DFT results

Q: What does PBE give for CaTiMoO6 [P312]?
A: The volume of the unit cell (Z = 1) is 117.3 Å³ and the volume per atom is 13.04 Å³.

Task: estimate the r²SCAN result for Y4Te3S2 [C2/m, no. 12].
Answer: unit cell volume (Z = 2) 531.7 Å³ and volume per atom 29.54 Å³

Task: estimate the r²SCAN+D4 result for B2SeS [R-3m, no. 166].
Answer: unit cell volume (hexagonal axes) 361.0 Å³ and number of formula units Z 6

Task: estimate the PET-MAD-S 1.6 (machine-learned potential) result for In3AlGa2P3Sb3 [P31m].
Answer: unit cell volume (12 atoms) 327.5 Å³

Task: estimate the vdW-DF-C09 result for HgPb2S3 [Immm, no. 71].
Answer: unit cell volume 292.5 Å³ and number of formula units Z 2

Q: What does r²SCAN give for AlInZn3S6 [R3, no. 146]?
A: The cell volume (hexagonal axes) is 709.1 Å³ and the number of formula units Z is 3.

Task: estimate the r²SCAN+rVV10 result for YBiO4 [I41/a].
Answer: unit cell volume (Z = 4) 313.4 Å³

Task: estimate the r²SCAN result for Hg6STe5 [P-4m2, no. 115].
Answer: unit cell volume (Z = 1) 406.6 Å³

Task: estimate the PBE+U result for HgPbS2 [P3m1, no. 156].
Answer: volume of the conventional unit cell 125.5 Å³, number of formula units Z 1 and volume per atom 31.38 Å³

Q: What does PET-MAD-S 1.6 (machine-learned potential) give for Al2ZnMgIr4 [I4/mmm, no. 139]?
A: The unit cell volume (16 atoms) is 218.1 Å³.

Task: estimate the r²SCAN result for Al3ZnLa3Si2 [P-62m, no. 189].
Answer: unit cell volume 202.7 Å³ and number of atoms in the cell 9

Q: What does PET-OMat-S (machine-learned potential) give for Sn4Zn2SeTe5 [P3m1]?
A: The conventional cell volume is 366.9 Å³ and the number of formula units Z is 1.

Q: What does r²SCAN+rVV10 give for η-Ti3N2 [R-3m, no. 166]?
A: The cell volume V (hexagonal axes) is 170.0 Å³ and the number of formula units Z is 3.

Task: estimate the PBE result for GeZr2O6 [Immm, no. 71].
Answer: volume of the unit cell (Z = 2) 191.5 Å³

Q: What does r²SCAN+rVV10 give for In4HgP5 [I-4, no. 82]?
A: The cell volume is 505.8 Å³ and the number of formula units Z is 2.

Q: What does r²SCAN+U give for V2O5 [Fdd2, no. 43]?
A: The unit cell volume (Z = 8) is 1019 Å³.

Task: estimate the revPBE result for Co2FeSi [Fm-3m].
Answer: unit cell volume (Z = 4) 181.3 Å³ and volume per atom 11.33 Å³

Q: What does HSE12s+SOC give for LaAsSb [P4/nmm]?
A: The cell volume V (6 atoms) is 162.6 Å³.

Q: What does PBE give for monoclinic Nb6C5 [C2/m]?
A: The volume of the unit cell (22 atoms) is 269.7 Å³.

Task: estimate the r²SCAN result for Hf2Sc2O7 [Amm2, no. 38].
Answer: volume of the unit cell 253.9 Å³ and number of atoms in the cell 22

Q: What does r²SCAN give for ScRu2Si2 [I4/mmm]?
A: The unit-cell volume is 156.7 Å³ and the number of formula units Z is 2.

Task: estimate the PBEsol result for Zr2TeSe3 [Cm, no. 8].
Answer: conventional cell volume 262.7 Å³ and number of atoms in the cell 12

Task: estimate the r²SCAN result for VCu6In [P4/mmm] (remark: not the ground state).
Answer: unit cell volume (8 atoms) 105.1 Å³

Task: estimate the r²SCAN result for LiSbO3 [R-3].
Answer: volume of the conventional unit cell (hexagonal axes, Z = 6) 339.6 Å³